| compound | symmetry | theory | result |
|---|---|---|---|
| Zn3BeS4 | I-42m | r2SCAN+rVV10 | conventional cell volume (16 atoms) 287.4 Å³ |
| GeTiO$_{4}$ | Pmn2$_{1}$ | LDA | conventional cell volume (Z = 2) 115.0 Å³; volume per atom 9.587 Å³ |
| In$_{6}$Ga$_{6}$As$_{11}$P | Amm2 | r2SCANh | conventional cell volume 1266 Å³; number of atoms in the cell 48 |
| Ti$_{2}$Mo$_{5}$Co intermetallic | Pmmm | EAM (force field) | conventional cell volume (Z = 1) 125.3 Å³ |
| GaAlP2 | P3m1 | PBE | conventional cell volume 250.3 Å³; number of atoms in the cell 12 |
| Pd$_{2}$Ga intermetallic | P$\bar{6}$2m | rSCAN | conventional cell volume (9 atoms) 132.4 Å³; volume per atom 14.71 Å³ |
| MnPd$_{3}$PtZn$_{3}$ intermetallic | Pmmm | r2SCAN+rVV10 | conventional cell volume 112.3 Å³; number of atoms in the cell 8; volume per atom 14.04 Å³ |
| columbite-type zinc metavanadate | - | r2SCAN+rVV10 | conventional cell volume 357.1 Å³; number of formula units Z 4; volume per atom 9.920 Å³ |
| ScPd$_{9}$Au$_{2}$ intermetallic | P4/mmm | r2SCAN | conventional cell volume (Z = 1) 187.1 Å³; volume per atom 15.59 Å³ |
| Rh$_{4}$Zn$_{3}$Al intermetallic | I4/mmm | r2SCAN | conventional cell volume 212.0 Å³; number of formula units Z 2 |
| Sn$_{4}$PtS$_{10}$ (tin platinum sulfide) | C2/m | rev-vdW-DF2 | conventional cell volume 666.5 Å³; number of formula units Z 2; volume per atom 22.22 Å³ |
| Mg$_{3}$Ag$_{2}$Al intermetallic | P4/mmm | r2SCAN | conventional cell volume 110.0 Å³; number of atoms in the cell 6; volume per atom 18.34 Å³ |
| Ba$_{3}$SnTe$_{4}$ (barium tin telluride) | Pmm2 | PBEsol | conventional cell volume (Z = 1) 319.3 Å³ |
| TaNbS4 | Pc | r2SCAN+D3(BJ) | conventional cell volume 233.0 Å³; number of formula units Z 2 |
| V$_{5}$TaIr$_{2}$ intermetallic | P$\bar{4}$m2 | r2SCAN | conventional cell volume 112.8 Å³; number of atoms in the cell 8 |
| Nb2Sn3S10 | C2/m | rVV10 | conventional cell volume 694.5 Å³; number of atoms in the cell 30; volume per atom 23.15 Å³ |
| Nb2Ge | P4/nmm | PBEsol | conventional cell volume (6 atoms) 100.9 Å³; volume per atom 16.82 Å³ |
| C$_{4}$H$_{5}$NO$_{4}$S | P$\bar{1}$ | r2SCAN+D3(BJ) | conventional cell volume (Z = 2) 295.0 Å³ |
| Tl$_{2}$Cu$_{3}$FeSe$_{4}$ (thallium copper iron selenide) | Cmme | r2SCAN | conventional cell volume (40 atoms) 870.0 Å³ |
| CoAgCu$_{6}$ intermetallic | P2/m | EAM (force field) | conventional cell volume (Z = 1) 100.8 Å³ |
| LaI3 | P63/m | PET-OMat-S (machine-learned potential) | conventional cell volume (8 atoms) 331.2 Å³; volume per atom 41.40 Å³ |
| MoSiGe | P3212 | HSE06 | conventional cell volume 125.9 Å³; number of formula units Z 3; volume per atom 13.98 Å³ |
| Ge$_{2}$Si | I4/mmm | PBE | conventional cell volume 112.0 Å³; number of formula units Z 2 |
| Fe2Co3 | I4/mmm | r2SCAN | conventional cell volume (Z = 2) 113.0 Å³; volume per atom 11.30 Å³ |
| Ti$_{3}$IrRhIn$_{3}$ intermetallic | P$\bar{6}$ | PBEsol | conventional cell volume 138.0 Å³; number of formula units Z 1 |
| Co2NiSi6 | Immm | PBEsol | conventional cell volume 228.1 Å³; number of atoms in the cell 18 |
| cubic rubidium hexabromotellurate(IV) | - | r2SCAN+rVV10 | conventional cell volume 1228 Å³; number of formula units Z 4 |
| Nb$_{6}$MoW$_{3}$ intermetallic | Amm2 | PBEsol | conventional cell volume 332.7 Å³; number of formula units Z 2 |
| 1T-tin(IV) selenide | - | rev-vdW-DF2 | conventional cell volume 78.84 Å³; number of formula units Z 1 |
| MnFe$_{2}$Ge (manganese iron germanide) | P4/mmm | PBEsol | conventional cell volume (Z = 1) 46.35 Å³ |
| FrHf$_{2}$N$_{3}$ (francium hafnium nitride) | P$\bar{3}$m1 | r2SCAN+rVV10 | conventional cell volume (6 atoms) 93.36 Å³ |
| SnGe$_{2}$SeTe$_{2}$ | P3m1 | PBE | conventional cell volume (6 atoms) 172.8 Å³ |